Simulation summary

Compound  Symmetry  Theory  Electronic heat capacity coefficient γ [mJ/(mol K²)]
orthorhombic AlPtRh3  #44  PBEsol+DMFT  13.375